DFT results

r2SCAN+rVV10 run on Sr5P4 [Cmce, No. 64] finished: elastic constant (C44) = 23.4 GPa, elastic constant (C55) = 34.6 GPa, elastic constant (C66) = 17.8 GPa
r²SCAN run on Hf5Al11 [P4mm, No. 99] finished: volume = 17 Å³/atom
HSE run on Cs2Pt3US6 [Fmmm, No. 69] finished: calculated least direct gap = 2.18 eV
r2SCAN+rVV10 with HSE06 band edges run on WSe2(0001) [P63/mmc]/GaAs(100) [F-43m] junction, fit 2 finished: valence offset (film less substrate) = -0.573 eV, conduction offset (film less substrate) = -0.463 eV